At the r2SCAN+rVV10 level, Br₈CsH₂Re [C2/m] shows a theoretical band gap with spin-orbit coupling of 0.00 eV.
At the r²SCAN level, tetragonal Ru₂Sn₃ shows a theoretical band gap with spin-orbit coupling of 0.00 eV.